crystal & symmetry & case & method & result \\
\hline
MgAlON & Pca2_1 & holes & HSE06+SOC & Seebeck coefficient α for a doping density of 1e+18/cm³ at 300 K 630 uV/K; Seebeck coefficient α for a doping density of 1e+19/cm³ at 300 K 432 uV/K; Seebeck coefficient α for a doping density of 1e+20/cm³ at 300 K 234 uV/K; Seebeck coefficient α for a doping density of 1e+21/cm³ at 300 K 57 uV/K \\
Mg5CuIn4 & P4/mmm & - & r2SCAN & ε″ (interband, 0.5 eV) 63; ε″ (interband, 0.75 eV) 26; ε″ (interband, 1 eV) 44; ε″ (interband, 1.25 eV) 54; ε″ (interband, 1.5 eV) 26; ε″ (interband, 2 eV) 15 \\
NaMn3(CO3)4 & C2 & - & r²SCAN+U & max. atomic moment 4.05 μ_B; saturation magnetic polarisation J_s 0.76 T; unsigned degree of spin polarisation at E_F 100 %; min(E_non-FM) − E_FM 7 meV per magnetic atom \\
FeGaTeO6 & P-31c & at 600 K & r²SCAN+U & median mean free path Λ of thermal energy carriers 18 nm; median phonon group velocity (heat-carrying modes) 3.6 km/s; median relaxation time of heat-carrying phonons 4.3 ps \\